Simulation summary

Calculations on a V_{Si} center in chalcopyrite BeSiAs2 with r2SCAN with HSE06 band edges (remark: further charges may be stable) yield a no-phonon line energy for hole trapping by the defect in charge state -2 of 1.15 eV, a Franck–Condon relaxation energy on hole trapping by the -2 charge state of 0.13 eV, a mean energy of the phonons coupled to hole capture by a centre of charge -2 of 35 meV, a HR factor S, lower limit (h⁺ capture, charge state -2) of 3.7, a classical barrier height Eb for nonradiative h⁺ capture at q = -2 of 2.01 eV and a peak emission energy Eem for hole capture at charge -2 (if radiative) of 1.02 eV.
With r2SCAN with spin–orbit coupling, we obtain for mobile electrons in orthorhombic MgSiO3 in Pbca a 900 K Seebeck coefficient when doped to 1e+18 carriers per cubic centimeter of -532 μV/K, a 900 K Seebeck coefficient when doped to 1e+19 carriers per cubic centimeter of -336 μV/K and a 900 K Seebeck coefficient when doped to 1e+20 carriers per cubic centimeter of -153 μV/K.